Simulation summary

CuIn2Se4 in I-4, (101) surface
functional: r²SCAN+rVV10
surface energy: 0.51 J/m2

chalcopyrite ZnSiAs2, Ge_{Zn}, 25% Ge doping
functional: PBEsol+SOC
theoretical gap between filled and empty levels: 0.000 eV

beta-NaOH·4H2O
functional: r²SCAN+rVV10
bulk over shear modulus: 2.35
longitudinal sound speed: 4.18 km/s
transverse sound speed: 2.18 km/s
mean sound speed: 2.44 km/s
Debye temperature: 363 K
minimum lattice thermal conductivity: 1.2 W/(m K)

Ba4BiAs2 in I-42d
functional: r²SCAN+rVV10
field gradient Vzz (Ba): -6.70 ×10²¹ V/m²
field gradient's asymmetry (Ba): 0.56
quadrupole coupling size (Ba): 38.3 MHz
highest NQR line (Ba): 20.1 MHz
field gradient Vzz (Bi): 1.80 ×10²¹ V/m²
field gradient's asymmetry (Bi): 0.00

InGaCl3 in P21/c
functional: r²SCAN+rVV10
quadrupole coupling size (Ga): 40.1 MHz
highest NQR line (Ga): 20.2 MHz

RbNiBr3 in P63/mmc, (10-10) surface, 18.8 Å film
functional: r2SCAN
remark: not the ground state
largest spin moment on one atom: 1.549 μB

B1 Fe1 O4 Pb1 in Pnma
functional: PBE
elastic constant C33: 100 GPa
elastic constant C44: 57.4 GPa
elastic constant C66: 31.4 GPa

Bi1 I1 Te1 in P21/m, v_{Bi}
functional: r²SCAN+rVV10 with HSE06 band edges
emission width at 300 K (hole capture at charge -3): 0.31 eV

Cl1 K2 O2 in I4/mmm
functional: r²SCAN shifted to the HSE06 gap
theoretical onset above band gap: 1.73 eV
direct absorption at 589 nm: 0.00 per μm
efficiency of an ideal solar cell 0.5 μm thick by direct absorption: 0.9 %

Al6 Hf1 Ni6 in Immm
functional: r2SCAN
resistivity times mean free path along worst axis: 26.0 ×10⁻¹⁶ Ω m²
spin polarisation of current: -2 %

MoW4Al in C2/m
functional: optB88-vdW
density of states within about 0.4 eV of the Fermi level: 0.584 states/eV per atom

Ag3 Bi1 F7 in Cm
functional: r2SCAN
largest spin moment within a sphere: 0.30 μB

Ac1 Cl6 K1 Mn1 in P-31c
functional: r²SCAN+U+rVV10
Neel temperature: 0.38 K
mean field temperature: 0.52 K
Curie Weiss temperature: -0.52 K
magnon bandwidth: 0.054 meV
fastest magnon speed: 0.052 km/s
slowest magnon speed: 0.02 km/s

Al2 Cr1 Ni9 in P4/mmm
functional: r2SCAN
elastic constant (C11): 283 GPa
elastic constant (C12): 161 GPa
elastic constant (C13): 159 GPa
elastic constant (C33): 281 GPa
elastic constant (C44): 145 GPa
elastic constant (C66): 145 GPa

Ag1 Cs1 Rb2 S2 in Pnnm
functional: r²SCAN+rVV10
quadrupole coupling size (Rb): 8.55 MHz
highest NQR line (Rb): 4.38 MHz
field gradient Vzz (Ag): -25.4 ×10²¹ V/m²
field gradient's asymmetry (Ag): 0.02
field gradient Vzz (S): 7.35 ×10²¹ V/m²
field gradient's asymmetry (S): 0.02

Ga3 Mo1 in C2/m
functional: r2SCAN
reflectance (450 nm): 53 %
reflectance (550 nm): 52 %
reflectance (633 nm): 52 %
reflectance (650 nm): 52 %